First-principles data

ZrV2N2 (P21212), NM calculation / PBE / volumetric mass density 6.50 g/cm3 / cohesive energy per atom 6.69 eV/atom / total density of states (TDOS) at E_F 0.64 per eV per atom
Pt5AlP (P4/mmm) / r2SCAN / mean atomic volume 15 Å³ per atom
Mn2BiSb (P-3m1), double counting: fixed, kelvin: 600 / PBEsol+DMFT at 600 K with a fixed double counting / magnetic-ion contribution to the states at the poorer edge of the DMFT gap (0 if there is no gap or a wide band sets it) 0.0 %
YAgSe2 (P-421m) / r2SCAN+rVV10 / mean atomic volume 24 Å³ per atom
KCd2SbSe4 (C2) / r2SCAN+rVV10 / net magnetization 0.0 μB/atom
RbNaO (P4/nmm) / r2SCAN / volumetric mass density 3.88 g/cm3 / energy relative to competing phases -6 meV atom⁻¹ / cohesive energy per atom 2.77 eV/atom
HgTl3Bi (R3m) / r2SCAN+rVV10 / mean atomic volume 29 Å³ per atom
InP (indium monophosphide) / GW (G0W0@PBE) / calculated band gap 1.1 eV; vs experimental value: band gap = 1.35 eV (300 K)